DFT results

compound & space group & system & functional & result \\
\hline
cubic Cr$_{3}$P & Pm$\bar{3}$n & - & DFT (r2SCAN) & permittivity at 633 nm (ε1) 10; permittivity at 633 nm (ε2) 36 \\
hexagonal WN(10$\bar{1}$2) on top of hexagonal Zr$_{5}$Al$_{3}$C(10$\bar{1}$0) & - & - & r2SCAN+rVV10 & work of separation 4.02 J/m²; shortest distance across 2.53 Å; contact potential -0.189 eV \\
monoclinic Mg$_{2}$ZnS$_{3}$ & Cc & S antisite on the Zn site & hybrid DFT (HSE06) & transition level above valence band (+2/+1) 0.33 eV; transition level below conduction band (+2/+1) 3.77 eV; transition level above valence band (+1/0) 1.01 eV; transition level below conduction band (+1/0) 3.09 eV; transition level above valence band (0/-1) 2.36 eV; transition level below conduction band (0/-1) 1.74 eV \\
rhombohedral antimony(01$\bar{1}$2) surface & R$\bar{3}$m & Sb termination above Sb & r2SCAN+rVV10 & surface energy 0.44 J/m² \\